Crystal	Space group	Functional	Result
Sr2Rh3CuZn4	P-4m2	DFT (r2SCAN)	mean Bader charge on strontium atoms 1.38 e; mean Bader charge on rhodium atoms -0.94 e; mean Bader charge on copper atoms -0.19 e; mean Bader charge on zinc atoms 0.06 e
Nb7Ga3	C2/m	DFT (r2SCAN)	mean Bader charge on niobium atoms 0.39 e; mean Bader charge on gallium atoms -0.91 e
RuGa6	Cmcm	DFT (r2SCAN)	mean Bader charge on ruthenium atoms -0.80 e; mean Bader charge on gallium atoms 0.13 e
C28H40Cl4N2Nb	P1	r2SCAN+rVV10	mean Bader charge on nitrogen atoms -1.30 e; mean Bader charge on hydrogen atoms 0.02 e; mean Bader charge on niobium atoms 2.38 e; mean Bader charge on carbon atoms 0.06 e; mean Bader charge on chlorine atoms -0.57 e
MgTi2Se4	C2/m	DFT (r2SCAN)	mean Bader charge on magnesium atoms 1.68 e; mean Bader charge on titanium atoms 1.59 e; mean Bader charge on selenium atoms -1.22 e
Ag3GeTe4	I-42m	r2SCAN+rVV10	mean Bader charge on silver atoms 0.12 e; mean Bader charge on germanium atoms 0.44 e; mean Bader charge on tellurium atoms -0.20 e
Ba8Rh2Au	C2/m	r2SCAN+rVV10	mean Bader charge on barium atoms 0.65 e; mean Bader charge on rhodium atoms -1.83 e; mean Bader charge on gold atoms -1.59 e
Ca2HfTiN4	P2/m	DFT (r2SCAN)	mean Bader charge on calcium atoms 1.42 e; mean Bader charge on hafnium atoms 2.36 e; mean Bader charge on titanium atoms 2.06 e; mean Bader charge on nitrogen atoms -1.81 e
TiRuPt	Amm2	DFT (r2SCAN)	mean Bader charge on titanium atoms 1.53 e; mean Bader charge on ruthenium atoms -0.46 e; mean Bader charge on platinum atoms -1.07 e
TiW	Cmmm	DFT (r2SCAN)	mean Bader charge on titanium atoms 1.07 e; mean Bader charge on tungsten atoms -1.07 e
CuScSnSeS2	Cmcm	DFT (r2SCAN)	mean Bader charge on copper atoms 0.37 e; mean Bader charge on scandium atoms 1.82 e; mean Bader charge on tin atoms 1.11 e; mean Bader charge on selenium atoms -1.03 e; mean Bader charge on sulfur atoms -1.14 e
Nb3GeC	Cmcm	DFT (r2SCAN)	mean Bader charge on niobium atoms 1.07 e; mean Bader charge on germanium atoms -1.33 e; mean Bader charge on carbon atoms -1.88 e
Hf3TaMn3Fe5	P3m1	DFT (r2SCAN)	mean Bader charge on hafnium atoms 1.31 e; mean Bader charge on tantalum atoms 0.60 e; mean Bader charge on manganese atoms -0.48 e; mean Bader charge on iron atoms -0.62 e
NiMnSe4	P2/m	r2SCAN+rVV10	mean Bader charge on nickel atoms 0.53 e; mean Bader charge on manganese atoms 1.13 e; mean Bader charge on selenium atoms -0.41 e
MgCPH6Cl3	P1	r2SCAN+rVV10	mean Bader charge on magnesium atoms 1.74 e; mean Bader charge on carbon atoms -0.79 e; mean Bader charge on phosphorus atoms 2.69 e; mean Bader charge on hydrogen atoms -0.18 e; mean Bader charge on chlorine atoms -0.85 e
WAlGe	Fdd2	DFT (r2SCAN)	mean Bader charge on tungsten atoms -0.89 e; mean Bader charge on aluminum atoms 1.77 e; mean Bader charge on germanium atoms -0.88 e